- rhombohedral Y2CS (R3m): DFT (PBEsol) formation energy per atom -1.3 eV per atom
- triclinic AgCu2PdCl6 (P-1): r2SCAN+U+rVV10 formation energy per atom -0.6 eV per atom
- monoclinic AgTaO2F2 (P21/m): r2SCAN meta-GGA formation energy per atom -2.6 eV per atom
- tetragonal MgCdGe2As4 (I-4): DFT (PBEsol) formation energy per atom -0.1 eV per atom